{"compound": "Na8ZnMn2O3F8", "space_group": "P3m1, #156", "method": "r²SCAN+U", "ρ [g/cm3]": 3.41, "decomposition energy (negative if stable) [meV per atom]": 26}
{"compound": "Na2Cu(SO4)2·6H2O", "space_group": "P21/c", "method": "HSE06 hybrid DFT", "calculated E_gap [eV]": 4.7}